Simulation summary

At the DFT-PBEsol level, B2 ZnY (Pm-3m) shows a coefficient of linear expansion at 300 K averaged over the three principal axes of 12.14 10⁻⁶/K, a mean Gruneisen parameter ⟨γ⟩ (300 K) of 1.278, a heat capacity at constant pressure (300 K) of 50.64 J/(mol K) and a S at 298.15 K of 84.08 J/(mol K).